DFT results

At the PET-MAD-S 1.6 (machine-learned potential) level, zinc-blende InP (F-43m) (-0.5% uniaxial strain along [111]) shows a strain energy per atom of 0.179 meV per atom and a longitudinal stress in uniaxial tension (+) or compression (−) of -0.479 GPa.
At the MACE-MPA-0 (machine-learned potential) level, zinc-blende BP (F-43m) (-3% uniaxial strain along [111], other dimensions held) shows a strain energy per atom of 11.78 meV per atom and a longitudinal stress in uniaxial tension (+) or compression (−) of -10.92 GPa.
At the GGA-PBEsol level, zinc-blende ZnSe (F-43m) (+2.4% biaxial strain in the (001) plane, other dimensions held) shows a strain energy per atom of 10.19 meV per atom and a ⟨σ∥⟩ (tension positive) of 3.062 GPa.
According to PET-OMAD-S (machine-learned potential), beta-SrCN2 (R-3m) (+1.6% biaxial strain in the (0001) plane, other dimensions held) has a strain energy per atom of 2.977 meV per atom and a ⟨σ∥⟩ (tension positive) of 1.712 GPa.
According to SevenNet-0 (machine-learned potential), YNi4Al (P-6m2) (+2% biaxial strain in the (10-10) plane, other dimensions held) has a strain energy per atom of 10.88 meV per atom and a ⟨σ∥⟩ (tension positive) of 5.870 GPa.
At the GGA-PBEsol level, GaAl2N3 (I4/mmm) (+3% uniaxial strain along [100], other dimensions held) shows a strain energy per atom of 12.53 meV per atom and a longitudinal stress in uniaxial tension (+) or compression (−) of 15.39 GPa.
According to PBE+D3, α-GaN (-1.6% biaxial strain in the (11-20) plane) has a strain energy per atom of 7.085 meV per atom and a ⟨σ∥⟩ (tension positive) of -6.061 GPa.
According to SevenNet-0 (machine-learned potential), CsCl-type PdCu (+2.4% biaxial strain in the (001) plane) has a strain energy per atom of 0.575 meV per atom and a ⟨σ∥⟩ (tension positive) of 0.409 GPa.
According to r²SCAN, K2PdBr4 (P4/mmm) (+1% uniaxial strain along [001]) has a strain energy per atom of 0.150 meV per atom and a longitudinal stress in uniaxial tension (+) or compression (−) of 0.191 GPa.
According to PET-OMat-S (machine-learned potential), rock-salt PbSe (Fm-3m) (+2.4% uniaxial strain along [001]) has a strain energy per atom of 5.002 meV per atom and a longitudinal stress in uniaxial tension (+) or compression (−) of 2.136 GPa.
According to GGA-PBEsol, HgF2 (Fm-3m) (-1.6% uniaxial strain along [111]) has a strain energy per atom of 0.450 meV per atom and a longitudinal stress in uniaxial tension (+) or compression (−) of -0.464 GPa.
According to PET-OMat-S (machine-learned potential), Ga2NAs (P-4m2) (+1.5% shear strain between [001] and [110]) has a strain energy per atom of 0.597 meV per atom and a τ_shear of 0.819 GPa.